* Hg4S3Se (space group P3m1), Sb substituting for Se (site 2 of 2), 1 in 6: SevenNet-0 (machine-learned potential) substitution energy 0.64 eV